{"formula": "Bi₂O₂S (bismuth oxysulphide)", "sg": "#58", "case": "+1.5% equibiaxial strain in (100), other strain components zero", "xc": "HSE06 hybrid DFT", "average distance from each atom to its closest neighbor [Å]": 2.349, "smallest first-neighbour distance of oxygen [Å]": 2.189, "distance from oxygen to the furthest atom in its first coordination sphere [Å]": 2.458}
{"formula": "hcp Ag", "sg": "P63/mmc", "case": "+2% biaxial strain in the (11-20) plane, other dimensions held", "xc": "r2SCAN meta-GGA", "average distance from each atom to its closest neighbor [Å]": 2.886, "smallest first-neighbour distance of silver [Å]": 2.886, "distance from silver to the furthest atom in its first coordination sphere [Å]": 2.972}
{"formula": "Pt5Zn3", "sg": "Pbam", "case": "on the lattice of Pt5Al3", "xc": "r2SCAN meta-GGA", "average distance from each atom to its closest neighbor [Å]": 2.640, "avg. NN distance at the Zn site (12 neighbors) [Å]": 2.742}
{"formula": "MgAu2O4", "sg": "I41/a", "xc": "r2SCAN meta-GGA", "remark": "doubtful: two programs disagree under PBEsol", "average distance from each atom to its closest neighbor [Å]": 2.024}
{"formula": "CaGe₂As₂", "sg": "#166", "case": "two-dimensional crystal, 2-layer", "xc": "r²SCAN+rVV10", "average distance from each atom to its closest neighbor [Å]": 2.657, "thickness excluding van der Waals radii [Å]": 14.75, "average layer-to-layer distance [Å]": 8.338}
{"formula": "Ti₅WRu₆(001) slab", "sg": "#71", "case": "d_slab = 6.5 Å", "xc": "r2SCAN meta-GGA", "average distance from each atom to its closest neighbor [Å]": 2.602, "film thickness measured between the outermost atomic centers [Å]": 4.460, "shortest interatomic distance d_min [Å]": 2.543}
{"formula": "KLi2SbSe4", "sg": "I-42m", "case": "(100) surface, 3.5 Å film", "xc": "HSE06 hybrid DFT", "average distance from each atom to its closest neighbor [Å]": 2.598, "film thickness measured between the outermost atomic centers [Å]": 2.678, "shortest interatomic distance d_min [Å]": 2.452}
{"formula": "ZrPS(100) slab", "sg": "#129", "case": "d_slab = 8.9 Å", "xc": "r2SCAN meta-GGA", "average distance from each atom to its closest neighbor [Å]": 2.619, "film thickness measured between the outermost atomic centers [Å]": 7.398, "shortest interatomic distance d_min [Å]": 2.578}
{"formula": "Lu₃GeS₂", "sg": "#164", "case": "fixed Sc₃GeS₂ cell", "xc": "r2SCAN meta-GGA", "average distance from each atom to its closest neighbor [Å]": 2.653, "avg. NN distance at the Lu site (6 neighbors) [Å]": 2.664}
{"formula": "YAsTe", "sg": "#62", "case": "sheared by +1.5% between the [001] and [100] axes", "xc": "r2SCAN meta-GGA", "remark": "doubtful: the cells may differ in a second way, such as a distortion that only some of them made, so their differences needn't come from the stated change", "average distance from each atom to its closest neighbor [Å]": 2.896, "smallest first-neighbour distance of yttrium [Å]": 3.017, "distance from yttrium to the furthest atom in its first coordination sphere [Å]": 3.372}
{"formula": "CoPd₂", "sg": "#63", "case": "spin spiral with a rotation angle of 90°", "xc": "GGA-PBEsol", "average distance from each atom to its closest neighbor [Å]": 2.607}
{"formula": "BeCdGe₂Bi₄", "sg": "#82", "case": "fixed BeCdSn₂Bi₄ cell", "xc": "r2SCAN meta-GGA", "average distance from each atom to its closest neighbor [Å]": 2.740, "avg. NN distance at the Ge site (4 neighbors) [Å]": 2.846}
{"formula": "ScInAl", "case": "slab model of the (112̄0) surface, about 14 Å thick, with gallium in place of the outermost aluminum", "xc": "GGA-PBEsol", "average distance from each atom to its closest neighbor [Å]": 2.827, "thickness excluding van der Waals radii [Å]": 12.14, "separation between a replacement atom and the closest atom in the rest of the thin film [Å]": 2.759}
{"formula": "ScZrZn2", "case": "(010) film, about 14 Å thick ({110} on the underlying cubic axes), with Lu for the outermost Sc", "xc": "GGA-PBEsol", "average distance from each atom to its closest neighbor [Å]": 2.809, "thickness excluding van der Waals radii [Å]": 12.06, "separation between a replacement atom and the closest atom in the rest of the thin film [Å]": 2.961}
{"formula": "CsRbNaAlH₆", "sg": "#216", "case": "+1% equibiaxial strain in (001), other strain components zero", "xc": "r2SCAN meta-GGA", "average distance from each atom to its closest neighbor [Å]": 2.100, "smallest first-neighbour distance of aluminum [Å]": 1.789, "distance from aluminum to the furthest atom in its first coordination sphere [Å]": 1.791}
{"formula": "VW₂Si₆(010) slab", "sg": "#71", "case": "d_slab = 15.6 Å", "xc": "GGA-PBEsol", "average distance from each atom to its closest neighbor [Å]": 2.541, "film thickness measured between the outermost atomic centers [Å]": 14.20, "shortest interatomic distance d_min [Å]": 2.464}
{"formula": "ilmenite zinc tin trioxide", "case": "uniaxially strained by -3% along [0001], zero transverse strain", "xc": "HSE06 hybrid DFT", "average distance from each atom to its closest neighbor [Å]": 2.022, "smallest first-neighbour distance of oxygen [Å]": 2.021, "distance from oxygen to the furthest atom in its first coordination sphere [Å]": 2.270}
{"formula": "Ga2InPAs2", "sg": "P3m1", "case": "+3% biaxial strain in the (0001) plane, other dimensions held", "xc": "HSE06 hybrid DFT", "average distance from each atom to its closest neighbor [Å]": 2.485, "smallest first-neighbour distance of arsenic [Å]": 2.483, "distance from arsenic to the furthest atom in its first coordination sphere [Å]": 2.662}
{"formula": "Al₂B₂P₃As(112̄0) slab", "sg": "#156", "case": "d_slab = 8.8 Å", "xc": "HSE06 hybrid DFT", "average distance from each atom to its closest neighbor [Å]": 2.096, "film thickness measured between the outermost atomic centers [Å]": 8.592, "shortest interatomic distance d_min [Å]": 1.849}
{"formula": "BaV2PdO8", "sg": "P-3", "case": "+2% biaxial strain in the (11-20) plane, other dimensions held", "xc": "r2SCAN meta-GGA", "average distance from each atom to its closest neighbor [Å]": 1.831, "smallest first-neighbour distance of vanadium [Å]": 1.658, "distance from vanadium to the furthest atom in its first coordination sphere [Å]": 1.736}
{"formula": "Sr3Ca4Zn", "sg": "P4/mmm", "case": "(110) surface, 11.0 Å film", "xc": "r2SCAN meta-GGA", "average distance from each atom to its closest neighbor [Å]": 3.650, "film thickness measured between the outermost atomic centers [Å]": 8.997, "shortest interatomic distance d_min [Å]": 3.080}
{"formula": "Y₅PtZn₄(110) slab", "sg": "#123", "case": "d_slab = 5.0 Å", "xc": "r2SCAN meta-GGA", "average distance from each atom to its closest neighbor [Å]": 2.913, "film thickness measured between the outermost atomic centers [Å]": 3.106, "shortest interatomic distance d_min [Å]": 2.781}
{"formula": "MgCdCu", "sg": "P4/nmm", "case": "on the lattice of MgAgCu", "xc": "r2SCAN meta-GGA", "average distance from each atom to its closest neighbor [Å]": 2.672, "avg. NN distance at the Cd site (14 neighbors) [Å]": 3.081}
{"formula": "La₃Cu₄Sn₄", "sg": "#217", "case": "fixed La₃Cu₄Ga₄ cell", "xc": "r2SCAN meta-GGA", "average distance from each atom to its closest neighbor [Å]": 2.609, "avg. NN distance at the Sn site (4 neighbors) [Å]": 2.542}